Computed values

| compound | symmetry | method | remark | total spin moment per formula unit [μB] |
|---|---|---|---|---|
| LaFeAl4 | P2_1/m | r²SCAN | - | 0.00 |
| Zr3AuS | Cmcm | r²SCAN+rVV10 | - | 0.00 |
| Rb2AgPdI6 | P2_1/c | r²SCAN+rVV10 | - | 0.00 |
| ScAs3Se6 | Pmn2_1 | r²SCAN+rVV10 | - | 0.00 |
| LaZnGa | Pnma | r²SCAN | - | 0.00 |
| RbKCuVTe4 | P2/c | r²SCAN+rVV10 | - | 0.00 |
| Bi2FeAlO6 | C2/m | HSE03 | doubtful: the k-mesh, or the interpolation on it, may be too coarse; other calculations of this phase find no net moment | 1.88 |
| GeSb6Te | Pm | r²SCAN+rVV10 | - | 0.00 |
| GdCd4O(BO3)3 | Cm | PBE+D3 | in its own antiferromagnetic order | 0.00 |
| KNaNiF5 | Pmmm | r²SCAN+U | - | 0.00 |
| HfMnNi4Ga2 | R-3m | r²SCAN | - | 4.46 |
| Na3Li5Fe4O12 | C2/m | r²SCAN+U | - | 0.00 |
| CsB2F7 | P-42_1m | GGA-PBE | - | 0.00 |
| Mn3CuP4O16 | Pm | PBE+U | - | 12.0 |
| YPb2 | P6/mmm | r²SCAN | - | 0.00 |
| HoTi31C31H | Cm | r²SCAN | 4f moments left out | 0.00 |
| Ga2CrNpO8 | Cmmm | r²SCAN | - | 0.00 |
| RuPoBr6 | P1 | r²SCAN+rVV10 | - | 0.00 |
| SnGe3Te4 | Pm-3m | r²SCAN+rVV10 | - | 0.00 |
| SrCuScTe3 | Cmcm | r²SCAN+rVV10 | - | 0.00 |
| MgTiN2 | Fd-3m | r²SCAN | - | 0.00 |
| cadmium orthovanadate | Pmc2_1 | r²SCAN | - | 0.00 |
| Se3Br2 | C2 | r²SCAN+rVV10 | - | 0.00 |
| NaMo2S4 | C2/m | r²SCAN | - | 0.00 |